First-principles data

AcH₂KN₂ (space group R-3m, No. 166)
functional: r2SCAN meta-GGA
cell volume V (hexagonal axes, Z = 3): 282.1 Å³

scheelite-type zirconium orthogermanate
functional: r2SCAN meta-GGA
unit cell volume (Z = 4): 252.1 Å³

Ga (space group C2/m)
functional: r2SCAN meta-GGA
unit cell volume (6 atoms): 108.7 Å³

Ga₁₄Li₃ (space group R3m, No. 160)
functional: r2SCAN+rVV10
volume of the unit cell (hexagonal axes, Z = 3): 996.0 Å³

Cd₂MgS₂Te (space group Cm, No. 8)
functional: HSE06 hybrid DFT
conventional cell volume: 331.8 Å³
number of atoms in the cell: 12

As₃Mn₃Mo (space group C2/m, No. 12)
functional: r2SCAN+rVV10
volume of the conventional unit cell: 2265 Å³
number of formula units Z: 20

MoSI (space group F-43m)
functional: r2SCAN+D4
cell volume V: 1127 Å³
number of formula units Z: 16

Mo₃N₄Ti (space group P6₃mc, No. 186)
functional: r2SCAN meta-GGA
unit cell volume: 159.2 Å³
number of formula units Z: 2

rocksalt scandium(III) nitride (space group Fm-3m, No. 225)
functional: optB88-vdW
cell volume V (Z = 4): 91.32 Å³
volume per atom: 11.41 Å³

Ga4As2PBi (space group P-42m)
functional: DFT-LDA
unit cell volume: 190.5 Å³
number of formula units Z: 1

MgBe2H6 (space group Ibam)
functional: r2SCAN+rVV10
conventional cell volume: 338.8 Å³
number of formula units Z: 4

Rb2YGaSi4O12 (space group C2/c)
functional: r2SCAN meta-GGA
unit cell volume: 2437 Å³
number of atoms in the cell: 160

mercury(II) sulfate (space group F-43m, No. 216)
functional: DFT (PBEsol)
cell volume: 598.2 Å³
number of formula units Z: 4

Mg₂MoPt₉ (space group P4/mmm, No. 123)
functional: r2SCAN meta-GGA
unit cell volume: 182.0 Å³
number of atoms in the cell: 12

STe₂Zn₃ (space group I2₁2₁2₁, No. 24)
functional: r2SCAN meta-GGA
unit cell volume: 554.6 Å³
number of formula units Z: 4

fluorite-type strontium dichloride
functional: HSE06+D3
cell volume: 338.8 Å³
number of formula units Z: 4